crystal  space group  case  theory  density of states within about 0.4 eV of the Fermi level [states/eV per atom]
ZrMo<sub>2</sub>N<sub>3</sub>  P-6m2  constrained to the ZrNb<sub>2</sub>N<sub>3</sub> lattice  r2SCAN+SOC  0.535